Computed values

When Rb2KAlF6 (space group Fm-3m, no. 225) is calculated with PBEsol+D3, the unit cell volume (Z = 4) is 636.9 Å³. We ran r2SCAN on TiMoGe (space group Pmmn) and found that its unit cell volume (Z = 2) is 95.21 Å³ and its volume per atom is 15.87 Å³. When Li4Zr2Se3S3 (space group Cm, no. 8) is calculated with PET-OMat-S+D3(BJ) (machine-learned potential), the conventional cell volume is 478.8 Å³ and the number of formula units Z is 2. When Sc2CoRh3Sn2 (space group Fmmm) is calculated with PET-OMat-S (machine-learned potential), the unit-cell volume is 527.7 Å³ and the number of formula units Z is 4. When Li5TaO5 (space group C2/m, no. 12) is calculated with CAM-B3LYP, the conventional cell volume (Z = 2) is 211.7 Å³ and the volume per atom is 9.621 Å³. We ran LDA on MgTiN2 (space group R-3m) and found that its conventional cell volume (hexagonal axes, 12 atoms) is 114.5 Å³. We ran vdW-DF-cx on Cd5Cu (space group Pmmm, no. 47) and found that its cell volume V is 114.7 Å³ and its number of formula units Z is 1. We ran r²SCAN+rVV10 on C16H13NO2 (space group P-1, no. 2) and found that its unit cell volume (64 atoms) is 574.7 Å³ and its volume per atom is 8.980 Å³. We ran PBE on W3GeSi5 (space group Fmm2, no. 42) and found that its volume of the conventional unit cell is 502.9 Å³, its number of atoms in the cell is 36 and its volume per atom is 13.97 Å³. When PtCoCuNi5 (space group I212121, no. 24) is calculated with PET-OMat-S (machine-learned potential), the unit cell volume is 370.5 Å³ and the number of atoms in the cell is 32. When TiPtSe3Te (space group P3m1, no. 156) is calculated with HSE06+D3(BJ), the volume of the conventional unit cell is 127.9 Å³ and the number of atoms in the cell is 6. We ran r2SCAN on HfCr2N (space group Cmmm, no. 65) and found that its volume of the conventional unit cell is 97.88 Å³ and its number of atoms in the cell is 8. We ran LDA on BaBiAsO6 (space group P312, no. 149) and found that its unit cell volume is 134.3 Å³, its number of formula units Z is 1 and its volume per atom is 14.92 Å³. We ran PBEsol on BaSrCaFeS6 (space group F-43m) and found that its cell volume is 895.2 Å³, its number of atoms in the cell is 40 and its volume per atom is 22.38 Å³. We ran PET-MAD-S 1.6 (machine-learned potential) on ScInB2N4 (space group P4/mmm, no. 123) and found that its unit cell volume (8 atoms) is 77.52 Å³ and its volume per atom is 9.690 Å³. We ran SevenNet-l3i5 (machine-learned potential) on niobium diarsenide (NbAs2) (space group I4/mmm, no. 139) (remark: doubtful: it relaxed to a cell whose proportions differ from the given one's by over 8%) and found that its volume of the unit cell is 109.1 Å³ and its number of atoms in the cell is 6. When Pb2InTaO6 (space group P4/mmm) is calculated with vdW-DF-cx, the cell volume V (Z = 1) is 138.2 Å³ and the volume per atom is 13.82 Å³. When Mg5ZnO6 (space group P31m) is calculated with PBE, the unit cell volume (Z = 1) is 146.3 Å³. We ran MACE-MPA-0 (machine-learned potential) on Hf3TiCN2 (space group I4mm, no. 107) and found that its unit cell volume is 180.5 Å³ and its number of formula units Z is 2. We ran r2SCAN on Hf2ZrO6 (space group P-3m1) and found that its cell volume V is 96.76 Å³ and its number of formula units Z is 1. When NaMoSi2O6 (space group C2/c) is calculated with HSE06, the conventional cell volume (40 atoms) is 450.0 Å³ and the volume per atom is 11.25 Å³. When Sr2GaIrO6 (space group C2/m, no. 12) is calculated with r2SCAN, the unit cell volume is 238.4 Å³ and the number of atoms in the cell is 20. We ran PBEsol on MgEr (space group Pm-3m, no. 221) and found that its unit cell volume is 54.79 Å³ and its number of atoms in the cell is 2. We ran PBE on potassium niobate (KNbO3) (space group Pm-3m, no. 221) and found that its cell volume V (Z = 1) is 65.98 Å³ and its volume per atom is 13.20 Å³.